DFT results

Q: What does r2SCAN+rVV10 give for CaInSb in I4/mmm?
A: The ρ × λ (worst axis) is 25.5 ×10⁻¹⁶ Ω m².

Q: What does r2SCAN give for ZrNbGa6 in P4/mmm?
A: The ρ × λ (worst axis) is 35.4 ×10⁻¹⁶ Ω m².

Q: What does r2SCAN give for HfZrCSe in P-6m2?
A: The ρ × λ (worst axis) is 59.1 ×10⁻¹⁶ Ω m².

Task: estimate the r2SCAN result for Sc4FeIn3 in P4/mmm.
Answer: ρ × λ (worst axis) 188 ×10⁻¹⁶ Ω m²

Task: estimate the r2SCAN result for LaCo2As2 in P4/nmm.
Answer: ρ × λ (worst axis) 42.4 ×10⁻¹⁶ Ω m² and current spin polarisation P 30 %

Q: What does r2SCAN give for Sc2Ti4Cu3N3 in C2/c?
A: The ρ × λ (worst axis) is 29.5 ×10⁻¹⁶ Ω m².

Q: What does r2SCAN give for Ti3Ta2Mo in P-1?
A: The ρ × λ (worst axis) is 14.0 ×10⁻¹⁶ Ω m².

Q: What does r2SCAN give for V2Pd8In in C2/m?
A: The ρ × λ (worst axis) is 25.5 ×10⁻¹⁶ Ω m².

Q: What does r2SCAN give for La2Zn6Ge3 in P-62m?
A: The ρ × λ (worst axis) is 118 ×10⁻¹⁶ Ω m².

Task: estimate the r2SCAN result for Ti2Pd3In in P-3m1.
Answer: ρ × λ (worst axis) 24.8 ×10⁻¹⁶ Ω m²

Q: What does r2SCAN give for Pt3CuZn4 in I4/mmm?
A: The ρ × λ (worst axis) is 12.7 ×10⁻¹⁶ Ω m².

Task: estimate the r2SCAN result for BaMg3Pb2 in C2/m.
Answer: ρ × λ (worst axis) 68.9 ×10⁻¹⁶ Ω m²